Simulation summary

Fe5Ga2Si (I4/mmm) / DFT-r2SCAN / M_tot per f.u. 0.00 Bohr magnetons
C2In4Ni (P2_1) / DFT-r2SCAN / net moment 0.00 μB/formula unit
CCo6Hf2 (Fm-3m) / vdW-DF-cx (remark: another spin order may be lower) / total magnetic moment 1.29 μB per formula unit
AgHg2InSe4 (Cm) / r2SCAN+rVV10 / magnetic moment per formula unit 0.00 μB
AlCl9Hg4Tl2 (P-1) / HSEsol / total magnetic moment 0.00 μB/formula unit
Hf2VS3Se3 (P3m1) / HISS (remark: another spin order may be lower) / M_tot per f.u. 1.01 Bohr magnetons
Ni5Al (Cmmm) / DFT-PBEsol / magnetic moment 1.28 μB per formula unit
AsBr5F3Sb (Cm) / r2SCAN+D4 / total magnetic moment per formula unit 0.00 μB
uranyl chloride (UO2Cl2) (I4/mmm) / r2SCAN+rVV10 / magnetic moment 0.00 μB per formula unit
BaHg2Sn2 (C2/m) / DFT-r2SCAN / net moment per formula unit 0.00 μB
Br4O3SW2 (Cm) / r2SCAN+rVV10 / net moment per formula unit 0.00 μB
Tc2TiV (Fm-3m) / DFT-r2SCAN / net magnetic moment 0.00 μB per formula unit